Calculated properties

r2SCAN predicts that FeNbO$_4$ (iron niobium oxide) (space group No. 65) (remark: not the ground state) has a volume of the conventional unit cell of 133.4 Å³ and a number of atoms in the cell of 12.

LDA predicts that ScNiCuZn intermetallic (space group No. 216) has a volume of the unit cell of 209.8 Å³ and a number of atoms in the cell of 16.

vdW-DF2 gives cubic AgCl$_6$Cs$_2$Sb a volume of the conventional unit cell of 1334 Å³, a number of atoms in the cell of 40 and a volume per atom of 33.34 Å³.

SCAN gives ordered Mg$_{0.25}$Zn$_{0.75}$O (space group No. 25) a volume of the conventional unit cell (8 atoms) of 94.21 Å³.

HSE06 gives ScRh intermetallic (space group No. 123) a unit-cell volume of 32.94 Å³ and a number of formula units Z of 1.

HSE06 predicts that Lu$_2$O$_6$Te (space group No. 136) has a unit cell volume (18 atoms) of 235.1 Å³ and a volume per atom of 13.06 Å³.

MACE-MPA-0 (machine-learned potential) gives RbAuTe$_2$ (rubidium gold telluride) (space group No. 194) a cell volume V of 267.8 Å³, a number of formula units Z of 2 and a volume per atom of 33.47 Å³.

PBEsol predicts that Pb$_2$TiSnO$_6$ (lead titanium tin oxide) (space group No. 123) has a conventional cell volume of 127.8 Å³ and a number of formula units Z of 1.

SevenNet-l3i5 (machine-learned potential) predicts that TaMo$_3$ intermetallic (space group No. 71) has a cell volume V of 131.0 Å³ and a number of atoms in the cell of 8.

PBEsol predicts that Cs2K2TiTe4 (space group C222) has a unit-cell volume of 965.9 Å³, a number of formula units Z of 2 and a volume per atom of 53.66 Å³.

r2SCAN gives CdS (cadmium sulfide) (space group No. 194) a conventional cell volume (Z = 2) of 82.62 Å³.

r2SCAN+U gives CdI2-type I$_2$Mn a volume of the conventional unit cell of 108.2 Å³ and a number of formula units Z of 1.

r2SCAN gives PdSnF8 (space group C2) a volume of the conventional unit cell of 255.8 Å³ and a number of formula units Z of 2.

HSE06 gives NaAuC$_2$ (sodium gold carbide) (space group No. 123) a conventional cell volume of 75.09 Å³ and a number of formula units Z of 1.

SevenNet-0 (machine-learned potential) predicts that B$_2$Ba$_3$O$_{12}$Sn$_3$ (space group No. 189) has a conventional cell volume (Z = 1) of 288.6 Å³ and a volume per atom of 14.43 Å³.

r2SCAN predicts that Mn5Al2Si3 (space group P4/nmm) has a conventional cell volume (Z = 8) of 1076 Å³.

r2SCAN+rVV10 predicts that La2Ni2Si (space group Immm) has a volume of the unit cell (10 atoms) of 196.3 Å³ and a volume per atom of 19.63 Å³.

PET-OMat-S (machine-learned potential) gives SrMgGa$_4$ intermetallic (space group No. 187) a unit cell volume of 130.9 Å³ and a number of formula units Z of 1.

r2SCAN+U gives Ac2NiScO6 (space group C2/m) a volume of the conventional unit cell (Z = 2) of 256.8 Å³.

r2SCAN predicts that Ta$_2$ZrN$_3$ (tantalum zirconium nitride) (space group No. 189) has a volume of the conventional unit cell of 70.64 Å³, a number of formula units Z of 1 and a volume per atom of 11.77 Å³.

r2SCAN gives TlCu$_2$O$_2$ (thallium copper oxide) (space group No. 74) a cell volume V of 300.4 Å³ and a number of atoms in the cell of 20.

WC predicts that CoPt intermetallic (space group No. 221) has a unit-cell volume (Z = 1) of 26.49 Å³.

r2SCAN predicts that Li4B3C5 (space group Pmm2) has a unit-cell volume of 87.96 Å³, a number of formula units Z of 1 and a volume per atom of 7.330 Å³.

PBEsol predicts that AlB$_2$InP$_4$ (space group No. 6) has a unit cell volume of 134.3 Å³, a number of formula units Z of 1 and a volume per atom of 16.79 Å³.